Calculated properties

* Ba2In5P5 [No. 62], Ge substitutional on P, 4c site at fractional coordinates (0.3, 0.25, 0.12), growth optimized for forming this defect: r2SCAN+rVV10 with HSE06 band edges E_form (EF at midgap) -0.03 eV
* Al4NbRuTi2 [No. 47]: HSE12 density of states within about 0.2 eV of the Fermi energy 0.386 states/eV per atom
* MnRh2Se2Te2 [No. 12]: r²SCAN formation energy -0.6 eV/atom
* monoclinic silicon diphosphate: r²SCAN pressure derivative of the highest mode frequency 1.8 cm-1/GPa, mode gamma of the highest-energy phonon 0.10, lowest Grüneisen parameter among modes from 50 cm-1 upward 0.04, volumetric elastic modulus 69 GPa
* Bi2O6PdZr [No. 5], Bi on the Pd site, in the growth regime where the defect forms most readily: r2SCAN with HSE06 band edges (remark: further charges may be stable) E_form (EF at midgap) 0.98 eV
* P10Si7Sr [No. 1]: r²SCAN electron DOS effective mass 0.54 m0, electron effective density of states (Nc) at room temperature 9.9e+18 per cm³, CB1–CB2 separation 0.31 eV, effective mass of holes 1.3 m0, density-of-states mass md* for holes 2.4 m0, NV (300 K) 9.6e+19 per cm³
* CoGa3Sc3Si2 [No. 189]: r²SCAN volume-normalised absorption cross-section of a small spherical particle in water over 400–700 nm 9.4 μm²/μm³, volume-normalised absorption cross-section of a small spherical particle in water over 700–1350 nm 3.6 μm²/μm³
* Ac2HfMgO6 [No. 14]: r²SCAN energy above the convex hull 0.0 meV/atom, atomisation energy per atom 6.84 eV/atom, volumetric mass density 9.12 g/cm³, ΔEf with SOC -3.622 eV/atom
* wurtzite ZnO [P63mc], Cu on Zn's site next to N on O's site: r²SCAN (remark: the host may rearrange around N_O(+3)) Eb for Cu_Zn⁰ + N_O⁺³ ⇌ (Cu_Zn–N_O)⁺³ (energy released on pairing) 1.47 eV
* kappa-Hf9NiW4: r²SCAN volumetric mass density 14.47 g/cm³, energy relative to the most stable decomposition products -8 meV/atom, atomisation energy per atom 6.85 eV/atom, DOS at EF 0.91 per eV per atom
* CsCl-type AgCd: r²SCAN Drude plasma frequency 9.29 eV, Fermi velocity vF (rms) 15.8 ×10⁵ m/s, figure of merit ρ0λ 9.08 ×10⁻¹⁶ Ω m²
* AgGa2Al5 [I4/mmm]: r²SCAN occupation n_3p per Al atom 2.0, occupied Al 3p band center relative to the Fermi level -4.70 eV
* P4132 Ta3Al2C(110) on P-4m2 AlGaAs2(100) [zincblende (110)]: r2SCAN+rVV10 (remark: this method failed a lab check: work of separation) work of separation (WoS) 1.95 J m-2
* PtTe2–diamond (111) interface: r2SCAN with HSE06 band edges (remark: this method failed its lab check) n-type Schottky barrier height 4.36 eV, p-type Schottky barrier height 0.93 eV
* Ca2PdPt [Fm-3m]: r²SCAN Drude plasma frequency 3.54 eV, Fermi velocity vF (rms) 7.06 ×10⁵ m/s, figure of merit ρ0λ 29.3 ×10⁻¹⁶ Ω m²
* Fe5LaP3 [No. 63], j: 1.0, double counting: fixed, bands: r2scan, kelvin: 600: r2SCAN+DMFT at 600 K with J = 1 eV and a fixed double counting minimum of the magnetic-ion character at the VBM and at the CBM (DMFT, 0 if gapless or if the gap is set by a wide band) 0.00 %
* RbNdO2 [R-3m]: r²SCAN bulk modulus 77 GPa
* Rb3HgO(PO4) [Cm]: r²SCAN (remark: without LO-TO splitting) top zone-centre optical mode 1074 1/cm
* MnScSi2 [No. 55]: r²SCAN (remark: metallic, and in good metals electrons carry most of the heat) bulk-to-shear modulus ratio 1.11, vl 7.31 km s⁻¹, shear-wave speed cs 4.67 km s⁻¹, average acoustic velocity 5.13 km s⁻¹, T_Debye 622 K, minimum phonon thermal conductivity 1.5 W/m-K
* Ca2O5Tl2 [No. 63]: r²SCAN volumetric mass density 7.50 g/cm³, atomisation energy per atom 4.37 eV/atom
* BaSr2Te3 [P-3m1], holes: r2SCAN + spin-orbit coupling maximum power factor divided by relaxation time at room temperature 5.7 ×10¹⁰ W/(m K² s), maximum power factor divided by relaxation time at 600 K 14 ×10¹⁰ W/(m K² s)
* fergusonite LuNbO4 [C2/c], (010) surface, ending in 2 O over Lu: r²SCAN E_surf 0.8 J m-2
* CuNbS3 [No. 62], S self-interstitial, in the growth regime where the defect forms most readily: r2SCAN with HSE06 band edges (remark: further charges may be stable) formation energy at the VBM for charge state 0 1.56 eV
* Ba6Ag5Sn [Immm]: r²SCAN barium 5d density of states at the Fermi energy per eV per barium atom 0.98, silver 4d density of states at the Fermi energy per eV per silver atom 0.029, tin 5s density of states at the Fermi energy per eV per tin atom 0.026, tin 5p density of states at the Fermi energy per eV per tin atom 0.48
* magnesium silicon diphosphide [No. 33]: r²SCAN F_vib including zero-point energy at 50 K 55 meV/atom, F_vib including zero-point energy at 100 K 53 meV/atom, F_vib including zero-point energy at 200 K 43 meV/atom, F_vib including zero-point energy at 298 K 24 meV/atom, F_vib including zero-point energy at 600 K -71 meV/atom, F_vib including zero-point energy at 1000 K -254 meV/atom
* F7HfIn3 [No. 8]: r2SCAN+rVV10 distance between the nearest hafnium and fluorine atoms 1.97 Å, distance between the nearest indium and fluorine atoms 2.28 Å
* AuLaO2 [No. 166]: optPBE-vdW minimum optical phonon frequency ω_min at the Γ point (imaginary modes negative) 79.80 1/cm
* Ca2Ga3Pt4Sc [No. 115]: r²SCAN reflectivity (450 nm) 48 %, reflectivity (550 nm) 50 %, reflectivity (633 nm) 59 %, reflectivity (650 nm) 58 %
* LaPd4Sn2Y [No. 187]: r²SCAN SC gap 0.053 meV, λL 49 nm, SC coherence length (ξ) 1700 nm, Sommerfeld constant γ including the electron-phonon factor (1 + λ) 14 mJ/(K² mol of formula units), N_↑(EF) + N_↓(EF) 0.50 per eV per atom, ωp 4.8 eV
* AmNbO6Sr2 [No. 14]: r²SCAN NV (300 K) 1.5e+20 per cm³, separation of the two highest valence bands in the VBM spin channel 0.00 eV, absolute energy difference between the majority- and minority-spin VBMs 2.56 eV
* C20H10N4O2 [No. 2]: r2SCAN+rVV10 energy above the convex hull 253 meV/atom, atomisation energy per atom 5.65 eV/atom, volumetric mass density 1.60 g/cm³
* IrK2O4 [No. 12], (001) facet, film thickness 5.8 Å: HSE06 largest on-site spin moment 0.419 μ_B